{"compound": "brüggenite (Ca(IO3)2·H2O)", "method": "r2SCAN + spin-orbit coupling", "valence-band spin splitting [meV]": 0.00, "valence-band spin-splitting constant [eV Å]": 0.00, "SOC-induced conduction-band spin splitting [meV]": 0.00, "linear spin-splitting coefficient of the conduction band [eV Å]": 0.00}
{"compound": "C16H16N6", "space_group": "P21/c", "method": "r2SCAN + spin-orbit coupling", "valence-band spin splitting [meV]": 0.00, "valence-band spin-splitting constant [eV Å]": 0.00, "SOC-induced conduction-band spin splitting [meV]": 0.00, "linear spin-splitting coefficient of the conduction band [eV Å]": 0.00}
{"compound": "KY(CO3)2 (potassium yttrium carbonate)", "space_group": "C2/c", "method": "r2SCAN + spin-orbit coupling", "valence-band spin splitting [meV]": 0.00, "valence-band spin-splitting constant [eV Å]": 0.00, "SOC-induced conduction-band spin splitting [meV]": 0.00, "linear spin-splitting coefficient of the conduction band [eV Å]": 0.00}
{"compound": "K2TcN3", "space_group": "Cmcm", "method": "r2SCAN + spin-orbit coupling", "valence-band spin splitting [meV]": 0.00, "valence-band spin-splitting constant [eV Å]": 0.00, "SOC-induced conduction-band spin splitting [meV]": 0.00, "linear spin-splitting coefficient of the conduction band [eV Å]": 0.00}
{"compound": "Cu2MgSnSe4 (copper magnesium tin selenide)", "space_group": "Pmn21", "method": "r2SCAN + spin-orbit coupling", "valence-band spin splitting [meV]": 0.00, "valence-band spin-splitting constant [eV Å]": 0.15, "SOC-induced conduction-band spin splitting [meV]": 0.00, "linear spin-splitting coefficient of the conduction band [eV Å]": 0.20}
{"compound": "Ca2H3I", "space_group": "P-3m1", "method": "r2SCAN + spin-orbit coupling", "valence-band spin splitting [meV]": 0.00, "valence-band spin-splitting constant [eV Å]": 0.00, "SOC-induced conduction-band spin splitting [meV]": 0.00, "linear spin-splitting coefficient of the conduction band [eV Å]": 0.00}
{"compound": "Ca2UO5 (dicalcium uranate)", "space_group": "P21/c", "method": "r2SCAN + spin-orbit coupling", "valence-band spin splitting [meV]": 0.00, "valence-band spin-splitting constant [eV Å]": 0.00, "SOC-induced conduction-band spin splitting [meV]": 0.00, "linear spin-splitting coefficient of the conduction band [eV Å]": 0.00}
{"compound": "GeS2 (germanium disulfide)", "space_group": "I-42d", "method": "r2SCAN + spin-orbit coupling", "valence-band spin splitting [meV]": 2, "valence-band spin-splitting constant [eV Å]": 0.09, "SOC-induced conduction-band spin splitting [meV]": 11}
{"compound": "BaPt(CN)4·4H2O", "space_group": "C2/c", "method": "r2SCAN + spin-orbit coupling", "valence-band spin splitting [meV]": 0.00, "valence-band spin-splitting constant [eV Å]": 0.00, "SOC-induced conduction-band spin splitting [meV]": 0.00, "linear spin-splitting coefficient of the conduction band [eV Å]": 0.00}
{"compound": "Na2GaBSe4", "space_group": "I-4", "method": "r2SCAN + spin-orbit coupling", "valence-band spin splitting [meV]": 11, "valence-band spin-splitting constant [eV Å]": 0.20, "SOC-induced conduction-band spin splitting [meV]": 0.00}
{"compound": "C8H14CaCl2N6O4", "space_group": "P-1", "method": "r2SCAN + spin-orbit coupling", "valence-band spin splitting [meV]": 0.00, "valence-band spin-splitting constant [eV Å]": 0.00, "SOC-induced conduction-band spin splitting [meV]": 0.00, "linear spin-splitting coefficient of the conduction band [eV Å]": 0.00}
{"compound": "C14H15NO5S", "space_group": "Cc", "method": "r2SCAN + spin-orbit coupling", "valence-band spin splitting [meV]": 0.00, "SOC-induced conduction-band spin splitting [meV]": 0.00}
{"compound": "RbNaHg2Br6", "space_group": "R-3", "method": "r2SCAN + spin-orbit coupling", "valence-band spin splitting [meV]": 0.00, "valence-band spin-splitting constant [eV Å]": 0.00, "SOC-induced conduction-band spin splitting [meV]": 0.00, "linear spin-splitting coefficient of the conduction band [eV Å]": 0.00}
{"compound": "V2WO8", "space_group": "Cm", "method": "r2SCAN + spin-orbit coupling", "valence-band spin splitting [meV]": 0.00, "SOC-induced conduction-band spin splitting [meV]": 0.00}
{"compound": "RaZnO2", "space_group": "P3121", "method": "r2SCAN + spin-orbit coupling", "valence-band spin splitting [meV]": 3, "SOC-induced conduction-band spin splitting [meV]": 0.00}
{"compound": "Cs2HgSn3S8", "space_group": "P212121", "method": "r2SCAN + spin-orbit coupling", "valence-band spin splitting [meV]": 0.00, "SOC-induced conduction-band spin splitting [meV]": 0.00}